Formula  Symmetry  Case  Theory  Remark  Result
BaMg11  I41/amd  -  r2SCAN meta-GGA  metallic, and in good metals electrons carry most of the heat  B/G 1.20; longitudinal sound velocity v$_L$ 5.73 km s⁻¹; S-wave velocity V$_S$ 3.60 km s⁻¹; v$_m$ 3.96 km s⁻¹; Debye temperature 398 K; κ$_{min}$ 0.82 W m⁻¹ K⁻¹
FeSbSe  P2$_1$/c, #14  $\mathrm{I_{Se}}$ defect  r2SCAN with HSE06 band edges  -  emission FWHM at 300 K for hole capture in charge state 0 0.20 eV
Nb$_3$Ni$_{20}$B$_6$  Fm$\bar{3}$m, #225  -  r2SCAN meta-GGA  -  DOS at E$_F$ 0.67 per eV per atom
Mg3Y3AuCu2  P31m  neutral Cu vacancy, 27-atom cell  r2SCAN meta-GGA  -  average outward relaxation of the first-neighbor shell around the defect 0.060 angstrom; maximum host-atom displacement Δr$_{max}$ 0.099 angstrom